Calculations on tetragonal Mn1 Ru1 Zn4 in No. 123 with HSEsol (remark: doubtful: it relaxed to a cell whose proportions differ from the given one's by over 8%) yield a unit cell volume (6 atoms) of 85.17 Å³.

With r2SCAN, we obtain for monoclinic Ac1 Cd1 In1 O4 in No. 14 a unit cell volume of 412.7 Å³ and a number of atoms in the cell of 28.

With r2SCAN, we obtain for rock-salt USb a unit cell volume of 256.8 Å³ and a number of formula units Z of 4.

With r2SCAN+rVV10, we obtain for Pb3SnSe3Te in R3m a unit cell volume (hexagonal axes, 24 atoms) of 711.4 Å³.

Calculations on hexagonal C1 Hf1 Mo1 N1 in No. 174 with r2SCAN+SOC yield a unit cell volume (12 atoms) of 143.1 Å³.

With r2SCAN+rVV10, we obtain for hexagonal Ga1 Na1 P2 Sn1 in No. 186 a unit cell volume (Z = 2) of 226.6 Å³.

With PBEsol, we obtain for BaCoOSe in Cmcm a unit cell volume of 316.2 Å³, a number of atoms in the cell of 16 and a volume per atom of 19.76 Å³.

With vdW-DF-cx, we obtain for monoclinic Hf1 S4 Zr1 in No. 11 a unit cell volume of 236.1 Å³ and a number of formula units Z of 2.